When Sr2CaAuN (space group #123) is calculated with r2SCAN+rVV10, the unscreened free-carrier plasma energy ħω_p is 3.26 eV, the lowest principal unscreened plasma frequency is 3.15 eV, the lowest bulk plasmon energy is 9.28 eV, the solar absorptivity of the opaque material is 54 %, the visible transmittance T_vis at a film thickness of 10 nm is 70 % and the spectral extent of optical hyperbolicity is 0.00 eV.
When Ti3B4 (space group #71) is calculated with DFT-r2SCAN, the mean vibrational wavenumber of the Ti sublattice is 299 cm⁻¹ and the mean vibrational wavenumber of the B sublattice is 618 cm⁻¹.
We ran r2SCAN+rVV10 on Ba2BiInSe5 (space group #36) (for T = 300 K) and found that its median v_g (heat carriers, lowest-κ direction) is 1.2 km s⁻¹ and its median lifetime of heat-carrying phonons along the direction of lowest thermal conductivity is 20 ps.
We ran MACE-MPA-0 (machine-learned potential) on Pb4ZnS3Se2 (space group #160) (lattice parameters set to Pb4CdS3Se2 values) (remark: without LO-TO splitting) and found that its ω_max(Γ) is 246 cm⁻¹.
When Ba2Co3F10 (space group #12) is calculated with r2SCAN+U, the elastic stiffness constant C11 is 140 GPa, the elastic stiffness constant C12 is 58.4 GPa, the elastic stiffness constant C13 is 51.7 GPa, the elastic stiffness constant C22 is 113 GPa, the elastic stiffness constant C23 is 57.3 GPa and the elastic stiffness constant C33 is 97.2 GPa.
When Mg4In7Al (space group P-3m1) is calculated with DFT-r2SCAN, the mean atoms-in-molecules (AIM) charge on Mg is 1.40 e, the mean atoms-in-molecules (AIM) charge on In is -0.86 e and the mean atoms-in-molecules (AIM) charge on Al is 0.42 e.
We ran r2SCAN+rVV10 on C6H3O2NCl2 (space group #2) and found that its formation energy relative to the convex hull is 467 meV atom⁻¹, its E_coh is 4.83 eV/atom and its mass density is 1.84 g/cm³.
When AsF3 (space group Pna21) is calculated with r2SCAN0+SOC, the calculated energy gap is 7.84 eV.